Computed values

At the r²SCAN level, Zr4CoP (P4/mcc) shows a magnetisation of 0.006 T and a spin polarisation at Fermi level of -1 %.
At the r²SCAN level, Co₅MnS₈ (F-43m) shows a Curie temperature of 277 K, a mean field temperature of 342 K, a Curie Weiss temperature of -164 K, a magnon bandwidth of 52 meV, a spin wave stiffness of 1000 meV Å² and an exchange stiffness of 3.7 pJ/m.
According to r²SCAN, BaNpO₃ (Pm-3m) has an energy above hull of 44 meV/atom, a cohesive energy of 6.37 eV/atom, a density of 8.05 g/cm³ and a formation energy with spin-orbit coupling of -3.393 eV/atom.
At the r²SCAN level, AsBaGeRh₂ (I4mm) shows an electrons per atom (filled shells, Ge 4p) of 3.0, a band centre from the Fermi level (filled shells, Ge 4p) of -3.34 eV, an electrons per atom (filled shells, As 4s) of 1.7, a band centre from the Fermi level (filled shells, As 4s) of -11.97 eV, an electrons per atom (filled shells, As 4p) of 3.8 and a band centre from the Fermi level (filled shells, As 4p) of -4.21 eV.
At the r²SCAN level, Ir₂Mn (Cmcm) shows a largest atomic moment of 3.34 μB, a magnetisation of 0.00 T, a size of the spin polarisation at Fermi level of 0.00 % and a lead of parallel spins over the best other order of -221 meV per magnetic atom.
At the r²SCAN level, S₄Y₃ (C2/m) shows an absorption of a small sphere in water (400 to 700 nm) of 3.5 μm²/μm³ and an absorption of a small sphere in water (700 to 1350 nm) of 23 μm²/μm³.
According to r2SCAN+U, O₅TiZn₄ (Pmn2₁) has a formation energy of -2.0 eV per atom.
According to r²SCAN, a random alloy of Y0.762Hf0.238NiAl (P-62m) has a formation energy of -0.6 eV per atom.